Computed values

Formula; Symmetry; Theory; Result
P1 Sc1 Zr2; Cmcm; r2SCAN meta-GGA; "unscreened plasma energy of the conduction electrons 2.50 eV; minimum unscreened plasma energy over polarizations 1.51 eV; lowest plasmon frequency 17.09 eV; localized surface plasmon resonance quality factor −ε1/ε2 at 633 nm 0.02; solar absorptance αs (opaque) 47 %; VLT (10 nm film) 25 %"
In1 Pd2 Tm2; P4/mbm; r2SCAN meta-GGA; "unscreened plasma energy of the conduction electrons 3.80 eV; minimum unscreened plasma energy over polarizations 3.36 eV; lowest plasmon frequency 13.42 eV; localized surface plasmon resonance quality factor −ε1/ε2 at 633 nm 0.30; solar absorptance αs (opaque) 39 %; VLT (10 nm film) 32 %"
Au1 Ba1 Sb2; Cmcm; r²SCAN+rVV10; "unscreened plasma energy of the conduction electrons 4.76 eV; minimum unscreened plasma energy over polarizations 1.58 eV; lowest plasmon frequency 10.86 eV; solar absorptance αs (opaque) 47 %; VLT (10 nm film) 36 %; hyperbolic window width 0.82 eV"
C2 Hf1 Ta1; P4/mmm; r2SCAN meta-GGA; "unscreened plasma energy of the conduction electrons 6.72 eV; minimum unscreened plasma energy over polarizations 6.58 eV; lowest plasmon frequency 22.47 eV; solar absorptance αs (opaque) 44 %; VLT (10 nm film) 57 %; hyperbolic window width 0.00 eV"
YPt2; Fd-3m; r2SCAN meta-GGA; "unscreened plasma energy of the conduction electrons 3.73 eV; lowest plasmon frequency 12.03 eV; solar absorptance αs (opaque) 40 %; VLT (10 nm film) 12 %; average interband ε₂ between 800 and 2500 nm 40"
Mn1 Rh2 Si1; P4/mmm; r2SCAN meta-GGA; "unscreened plasma energy of the conduction electrons 3.31 eV; minimum unscreened plasma energy over polarizations 2.82 eV; lowest plasmon frequency 18.54 eV; solar absorptance αs (opaque) 49 %; VLT (10 nm film) 31 %; hyperbolic window width 0.00 eV"
Al3 La3 Ru1 Si2; P-62m; r2SCAN meta-GGA; "unscreened plasma energy of the conduction electrons 2.75 eV; minimum unscreened plasma energy over polarizations 2.56 eV; lowest plasmon frequency 13.83 eV; solar absorptance αs (opaque) 50 %; VLT (10 nm film) 18 %; hyperbolic window width 0.00 eV"
In3 Mg1 Pt4 Sr2; P-4m2; r2SCAN meta-GGA; "unscreened plasma energy of the conduction electrons 4.61 eV; minimum unscreened plasma energy over polarizations 3.88 eV; lowest plasmon frequency 10.73 eV; localized surface plasmon resonance quality factor −ε1/ε2 at 633 nm 0.81; solar absorptance αs (opaque) 33 %; VLT (10 nm film) 39 %"